RbAu2SbSe4 (I222) by HSE06 → calculated VBM–CBM gap 1.3 eV
Zr2Al (P6_3/mmc), constrained to the Ti2Al lattice by HSE06 → calculated VBM–CBM gap 0.0 eV; vs experiment: unstrained Zr2Al (phase not stated): band gap 0 eV (metallic, no gap)
keatite (silica) (P4_32_12), under uniaxial strain of +1.5% in the [001] direction by HSE06 → calculated VBM–CBM gap 7.5 eV; vs experiment: unstrained SiO2 (amorphous, fused silica): band gap 9.0 eV (298 K)
CrPd4Au4 (I4/mmm) by AM05 (remark: not the ground state) → calculated VBM–CBM gap 0.0 eV
Cs2H2Te (C2/c) by HSE06 → calculated VBM–CBM gap 3.5 eV
Zn2TeSe (I-42d) by G0W0 with spin-orbit coupling → calculated VBM–CBM gap 2.4 eV; vs experiment: ZnSe0.5Te0.5 (alloy, F-43m): band gap 2.3 eV
Pb3MgS4 (Amm2) by r2SCAN0+SOC (remark: doubtful: the k-points may have missed a band edge, or a crossing of bands) → calculated VBM–CBM gap 1.9 eV
LiAlO2 (Pna21) by HSE06 → calculated VBM–CBM gap 6.9 eV
NbPtAl2 (P4/mmm), under uniaxial strain of -1.5% in the [001] direction by HISS → calculated VBM–CBM gap 0.0 eV
LaH2F (P63mc) by DD-r2SCANH → calculated VBM–CBM gap 4.5 eV
Tl3Ce2BiSe6 (C2/m) by HSE06 → calculated VBM–CBM gap 1.4 eV
BaIn4Bi2 (C2/m) by HSE06 → calculated VBM–CBM gap 0.0 eV
MnHf5N6 (C2/m) by HSE06 → calculated VBM–CBM gap 0.0 eV
BaGa5Si3 (C2/m) by r2SCAN → calculated VBM–CBM gap 0.0 eV
InGa6P4Sb3 (Cm), under uniaxial strain of +1.5% in the [010] direction by r2SCANh → calculated VBM–CBM gap 0.9 eV
Y8C3Se3S (R-3m) by r2SCAN → calculated VBM–CBM gap 0.0 eV
211 MAX phase Ta2AlC, ε_biax = +1.2% in the (10-10) plane by r2SCAN → calculated VBM–CBM gap 0.0 eV; vs experiment: unstrained Ta2AlC (211 MAX phase, P63/mmc): band gap 0 eV (a metal, no gap)
B2 VRu, under 4 GPa by HISS → calculated VBM–CBM gap 0.0 eV; vs experiment: VRu (CsCl type, Pm-3m) at ambient pressure: band gap 0 eV (a metal, no gap)
Sn4CGe3 (Amm2) by MS1 → calculated VBM–CBM gap 0.0 eV
Li4CuAsBrCl (Imm2) by r2SCAN+D3(BJ) → calculated VBM–CBM gap 1.2 eV
MoTe2O7 (Pmn2_1) by HSE06 → calculated VBM–CBM gap 3.8 eV
ScMnSi (Pnma) by PBEsol → calculated VBM–CBM gap 0.0 eV
C12H19BiN2O4S (Pc) by r2SCAN+rVV10 → calculated VBM–CBM gap 4.2 eV
CaMgCd2Al2 (P-3m1) by TM → calculated VBM–CBM gap 0.0 eV
AlB5N6 (P3m1) by PBE0@PBE → calculated VBM–CBM gap 5.5 eV
RbCaH2F (P4/mmm), under uniaxial strain of +0.8% in the [100] direction by HSE06 → calculated VBM–CBM gap 4.2 eV
C20H18N2O8 (P-1) by HSE06 → calculated VBM–CBM gap 3.2 eV
lutetium fluoride (LuF3) (P6_3/mmc) by HSE06 → calculated VBM–CBM gap 10.0 eV
titanium dioxide (TiO2) (R3) by r2SCANh → calculated VBM–CBM gap 3.2 eV; vs experiment: TiO2 (anatase, I41/amd): band gap 3.21 eV (indirect)
BaZn2H6 (C2/m) by HSE06 → calculated VBM–CBM gap 3.2 eV
Ba2AlGaSn2H2 (P3m1), under uniaxial strain of +1.5% in the [0001] direction by HSE06 → calculated VBM–CBM gap 1.0 eV
C23H6F10O2S2 (P-1) by HISS → calculated VBM–CBM gap 2.2 eV